[GFN1-xTB (tight binding)] Pt (space group Fm-3m): conventional cell volume = 69.12 Å³, number of atoms in the cell = 4
[r²SCAN+rVV10] HfSiTe (space group No. 129): conventional cell volume = 132.9 Å³, number of atoms in the cell = 6
[DFT-PBE] TiV2Si4Sb2 (space group No. 63): conventional cell volume = 570.2 Å³, number of formula units Z = 4
[DFT-r2SCAN] TiRuO3 (space group No. 161): conventional cell volume (hexagonal axes, Z = 6) = 308.2 Å³, volume per atom = 10.27 Å³
[DFT-PBEsol] RbAgCl2 (space group No. 123): conventional cell volume = 108.2 Å³, number of formula units Z = 1
[DFT-r2SCAN] Sc3B (space group No. 194): conventional cell volume = 167.9 Å³, number of formula units Z = 2, volume per atom = 20.99 Å³
[PET-OMAD-S (machine-learned potential)] GaAl2As3 (space group No. 119): conventional cell volume (Z = 2) = 274.2 Å³
[Stillinger-Weber (force field)] HgS (space group No. 186): conventional cell volume (8 atoms) = 201.0 Å³
[DFT-HSE06] CaBiO2I (space group No. 107): conventional cell volume (10 atoms) = 215.8 Å³
[DFT-PBEsol] BaSr3Au4Sn4 (space group C2/m): conventional cell volume = 656.9 Å³, number of formula units Z = 2
[DFT-PBEsol] Mg3HfPd4 (space group No. 123): conventional cell volume = 130.3 Å³, number of atoms in the cell = 8
[DFT-PBEsol] CsRbAg6Se4 (space group Cm): conventional cell volume = 588.1 Å³, number of atoms in the cell = 24, volume per atom = 24.50 Å³
[DFT (LDA)] NaNbO2 (space group No. 194): conventional cell volume = 84.88 Å³, number of atoms in the cell = 8
[DFT-r2SCAN] WPt9Cu2 (space group No. 123): conventional cell volume = 176.4 Å³, number of atoms in the cell = 12
[DFT-PBEsol] Pb4CGe3 (space group No. 115): conventional cell volume = 224.0 Å³, number of formula units Z = 1
[DFT-r2SCAN] Sr3Ti4F18 (space group P-1): conventional cell volume (Z = 1) = 371.8 Å³
[r²SCAN+rVV10] Ba12PtAu5 (space group No. 12): conventional cell volume = 1705 Å³, number of formula units Z = 2
[DFT-r2SCAN] Ga2SnTe (space group I-42d): conventional cell volume = 479.2 Å³, number of atoms in the cell = 16
[PET-OMat-S (machine-learned potential)] MgZnCd4Te6 (space group No. 8): conventional cell volume = 835.6 Å³, number of formula units Z = 2
[r²SCAN+D3(BJ)] tetragonal scheelite BiVO4: conventional cell volume (24 atoms) = 301.8 Å³
[DFT-PBEsol] ZrN (space group No. 194): conventional cell volume = 47.17 Å³, number of formula units Z = 2
[DFT-PBEsol] Zn2HfSnN4 (space group No. 7): conventional cell volume (16 atoms) = 213.0 Å³
[MACE-MPA-0 (machine-learned potential)] Pb3Se2S (space group No. 63): conventional cell volume (Z = 4) = 708.7 Å³
[DFT-PBEsol] Fe7Ni (space group No. 47): conventional cell volume (8 atoms) = 87.77 Å³
[PET-OMat-S (machine-learned potential)] SnSi5N8 (space group R-3m): conventional cell volume (hexagonal axes) = 389.2 Å³, number of formula units Z = 3
[r²SCAN+rVV10] SeI2Cl (space group No. 1): conventional cell volume = 310.9 Å³, number of atoms in the cell = 8, volume per atom = 38.86 Å³
[SevenNet-0 (machine-learned potential)] YPb2 (space group No. 64): conventional cell volume (24 atoms) = 712.2 Å³, volume per atom = 29.67 Å³
[r²SCAN+rVV10] YFe (space group R-3m): conventional cell volume (hexagonal axes, 12 atoms) = 276.4 Å³
[DFT-PBEsol] GeP2 (space group No. 205): conventional cell volume (Z = 4) = 208.5 Å³
[DFT-HSE06] YAG (Y3Al5O12) (space group No. 230): conventional cell volume (160 atoms) = 1725 Å³
[DFT (LDA)] BaCa2O3 (space group No. 71): conventional cell volume (Z = 2) = 191.7 Å³
[SCAN+rVV10] TiAu2 (space group No. 139): conventional cell volume (6 atoms) = 97.83 Å³